HSE06+SOC gives conduction electrons in RbAlF4 (space group P4/mmm, no. 123) a Seebeck coefficient α for a doping density of 1e+18/cm³ at room temperature of -404 uV/K, a Seebeck coefficient α for a doping density of 1e+19/cm³ at room temperature of -213 uV/K and a Seebeck coefficient α for a doping density of 1e+20/cm³ at room temperature of -69 uV/K.

r2SCAN+D3(BJ) predicts that Nb3WS8 (space group R-3m, no. 166) has a density ρ of 5.163 g cm⁻³, a nearest-neighbor distance averaged over all atoms of 2.444 Å, a cell parameter a of 6.649 Å, a lattice constant c of 18.12 Å, an average distance from Nb to its 6 nearest neighbors of 2.468 Å and an average distance from W to its 6 nearest neighbors of 2.428 Å.

r2SCAN+SOC predicts that conduction electrons in LaAgOS (space group P4/nmm, no. 129) has a maximum PF/τ at room temperature of 2.4 ×10¹⁰ W/(m K² s), a maximum PF/τ at 600 K of 6.2 ×10¹⁰ W/(m K² s) and a maximum PF/τ at 900 K of 9.9 ×10¹⁰ W/(m K² s).

DFT (r2SCAN) predicts that CrCoRu2 (space group P4/mmm, no. 123) has a net magnetic moment μ of 0.10 Bohr magnetons per atom.

DFT (r2SCAN) gives SrCa(CO3)2 (space group Pmc21, no. 26) a high-frequency dielectric constant of 2.69, an ionic permittivity of 5.23, an optical refractive index of 1.64, a birefringence of 0.135, a reflectance R (hν < Eg) of 0.059 and a clamped-ion polarisability of 10.6 Å³ per formula unit.

PET-OMat-S (machine-learned potential) predicts that LaAu2ZnGa (space group I-4m2, no. 119) (remark: doubtful: it relaxed to a cell whose proportions differ from the given one's by over 8%) has a bulk modulus K of 83 GPa.

DFT (r2SCAN) gives CaMgGa2Al2 (space group P-3m1, no. 164) a first-neighbor distance r(Ga–Al) of 2.60 Å, a first-neighbor distance r(Mg–Al) of 2.95 Å and a first-neighbor distance r(Ca–Ga) of 3.21 Å.

r2SCAN+rVV10 gives V(110) on a rhombohedral trifluoride-type AlF3(01−12) substrate (remark: this method failed a lab check: a work of adhesion's change between two substrates) a work of interfacial separation per unit area of 1.10 J m-2, a min(W_sep, 2γ_metal) of 1.10 J m-2 and an equilibrium contact angle of 128 deg.

r2SCAN+rVV10 gives C10H10ClNO4 (space group P21/m) an elastic shear modulus of 6.6 GPa, an elastic modulus of 17.3 GPa, a Poisson's ratio ν of 0.32, a density ρ of 1.63 g cm⁻³, an inverse volume compressibility of 13.9 GPa and a universal anisotropy factor AU of 1.7.

HSE03 gives SrCa2Zr3N6 (space group C2/m, no. 12) an orientationally averaged effective hole mass (harmonic average) of 0.408 mₑ, a modulus of rigidity (Hill average) of 126.5 GPa, a Hill-averaged Young's modulus of 304.8 GPa, a highest Γ-point phonon frequency of the simulation cell of 619.8 cm-1, a formation energy referenced to the R-3m phases of CaZrN2 and SrZrN2 of 13.83 meV per atom and a VRH Poisson's ratio of 0.204.

DFT (r2SCAN) gives Nb4B3C2 (space group Cmcm, no. 63) a colour parameter L* of 83, an a* (CIELAB colour) of -4, a CIELAB b* of 4 and a C* of 6.

DFT (r2SCAN) predicts that Rh2HfAl (space group I4/mmm) has an ε2^inter(3 eV) of 11 and an ε2^inter(5 eV) of 14.

hybrid DFT (HSE06) predicts that Sb substituting for N at the Al0.25Ga0.75N/GaN(0001) heterointerface (2.85 x 10^14 cm^-2) has an impurity segregation energy (interface minus bulk GaN) of -0.03 eV, an impurity segregation energy (interface minus bulk Al0.25Ga0.75N) of -0.43 eV, a site-energy difference ΔE (Al0.25Ga0.75N interior − GaN interior) of 0.40 eV and a change in the band offsets of Al0.25Ga0.75N relative to GaN of -0.16 eV.

HISS predicts that Ag5Al (space group P4/mmm, no. 123) (at a pressure of 6 GPa) has a DOS within ~0.2 eV of EF of 0.229 states/eV per atom.

r2SCAN+rVV10 gives β-HfNBr (absolute temperature 600 K) a median group velocity of heat-carrying phonons along the direction of highest thermal conductivity of 2.1 km/s and a median lifetime of heat-carrying phonons along the direction of highest thermal conductivity of 6.6 ps.

GAM gives La2Ge2S (space group R-3m) an atomic volume of 25.6 Å³/atom.

DFT (r2SCAN) gives Sc5Co4Au (space group P4/mmm) an atomic volume of 16.3 Å³/atom.

derived from HSE06, and from the study of self-trapping (r2SCAN, with the carrier's self-interaction removed), with any spin-orbit correction predicts that ZrSnO4 (space group P2/c) has a calculated band gap (including any spin-orbit correction) minus the self-trapped electron level depth of 3.80 eV.

DFT (r2SCAN) gives Sc2Ir2Zn (space group Immm, no. 71) a density ρ of 10.19 g cm⁻³, a nearest-neighbor distance averaged over all atoms of 2.621 Å, a cell parameter a of 4.069 Å, a cell length b of 5.665 Å, a lattice constant c of 7.632 Å and an average distance from the Ir site to its first coordination shell of 2.547 Å.

DFT (r2SCAN) gives Sc5Pt4Au (space group P4/mmm, no. 123) a real dielectric function ε1(633 nm) of -6.2 and an imaginary dielectric function ε2(633 nm) of 5.8.

DFT (r2SCAN) predicts that BaPt2 (space group Fd-3m) has a mean Bader basin volume V_Bader of Ba of 21.6 Å³ and a mean Bader basin volume V_Bader of Pt of 21.1 Å³.

hybrid DFT (HSE06) gives Sr2MgAs2 (space group Cmc21, no. 36) a calculated bandgap energy of 1.85 eV.

DFT (r2SCAN) predicts that sulfur hopping between interstitial positions in zinc-blende GaP (net charge 0) has a three-dimensional migration energy of 0.86 eV.

hybrid DFT (HSE06) predicts that the Al2TeSe2 (110) surface (space group I41md, no. 109) (a half-occupied layer of Se termination above Al, from the bulk band edges) has a surface ionization potential of 6.01 eV.